Calculated properties

[SevenNet-l3i5 (machine-learned potential)] tetragonal Cd5OSe4 (No. 119): cell volume V (20 atoms) = 534.6 Å³
[r²SCAN] rhombohedral K2Na2BeP2 (No. 166): cell volume V (hexagonal axes) = 581.9 Å³, number of formula units Z = 3
[mBEEF] BeZnGeTe4 (I-4): cell volume V (Z = 2) = 408.3 Å³
[GGA-PBEsol] HfNi4 (I4/m): cell volume V (10 atoms) = 121.5 Å³, volume per atom = 12.15 Å³
[r2SCAN+U+rVV10] monoclinic CsTlFe2Cl6 (No. 15): cell volume V (Z = 4) = 1202 Å³
[GGA-PBEsol] cubic CsTlSnCl6 (No. 216): cell volume V (Z = 4) = 1034 Å³
[HSE] cubic trisodium antimonide (No. 225): cell volume V = 414.1 Å³, number of atoms in the cell = 16, volume per atom = 25.88 Å³
[GGA-PBEsol] orthorhombic Ir4Ag3 (No. 69): cell volume V (28 atoms) = 425.1 Å³, volume per atom = 15.18 Å³
[HSE] tetragonal FrLiHgS2 (No. 119): cell volume V (Z = 2) = 268.3 Å³
[r²SCAN] Ba2CaPdO6 (Fm-3m): cell volume V (40 atoms) = 584.8 Å³
[MACE-MPA-0 (machine-learned potential)] rhombohedral InGaAl2Se6 (No. 146): cell volume V (hexagonal axes) = 686.2 Å³, number of formula units Z = 3, volume per atom = 22.87 Å³
[r2SCAN+rVV10] trigonal KTlZnCl6 (No. 149): cell volume V = 248.7 Å³, number of formula units Z = 1, volume per atom = 27.63 Å³
[vdW-DF-cx] tetragonal NaCuInGaTe4 (No. 82): cell volume V = 523.3 Å³, number of atoms in the cell = 16
[r2SCAN+D3(BJ)-ATM+SOC] rhombohedral KZnSH (No. 166): cell volume V (hexagonal axes) = 461.2 Å³, number of atoms in the cell = 24, volume per atom = 19.22 Å³
[PET-OMat-S (machine-learned potential)] cubic NbMn2Al (No. 225): cell volume V (16 atoms) = 217.1 Å³
[EAM (force field)] tetragonal W5Mo3 (No. 123): cell volume V = 127.1 Å³, number of formula units Z = 1, volume per atom = 15.89 Å³